Calculated properties

Within HSEsol, YMnO3 (space group P63cm) is found to have a calculated energy band gap of 2.6 eV. Experimentally, it has an optical gap of 1.28 eV (hexagonal, single crystal, 298 K, absorption edge). Ta3Fe8Pt (space group R3m) was studied in DFT (r2SCAN), where its saturation magnetisation μ_0M_s equals 1.22 T and its spin polarization ratio at the Fermi level equals -18 %. Tl2MnCrF6 (space group I4/mmm) was studied in r2SCAN+U, where its net magnetic moment μ equals 0.0 μB/atom. Within r2SCAN+rVV10, C₂₆H₃₉Cl₂N₂O₄Y (space group C2) is found to have a band gap pressure coefficient of -62.2 meV/GPa, a calculated change in band gap per unit volumetric strain of 0.73 eV, a calculated dE_g^dir/d ln V of 0.53 eV and an incompressibility K of 11.8 GPa. Co5V2O8(OH)4 (space group C2/m) was studied in r2SCAN+U, where its net magnetic moment μ equals 0.1 μB/atom. Ru substituting for Fe in MnFe2Ga3 (space group Cmmm) (1 in 12) was studied in DFT (r2SCAN), where its substitution energy equals -0.1 eV. Gd2CF2 (space group P-3m1) was studied in DFT (r2SCAN), where its formation energy per atom equals -2.6 eV per atom. Within r2SCAN+SOC, a V_In⁰ center (site 2 of 2) in Ga₃In₅Te₈ (space group I4/mmm) (periodic cell with 32 atoms) is found to have an electronic density of states near the Fermi level (within about 0.4 eV) of 0.372 states/eV per atom.